First-principles data

Na2PbMgO4 (space group P2/m) was studied in HSE, where its calculated VBM–CBM gap equals 2.73 eV.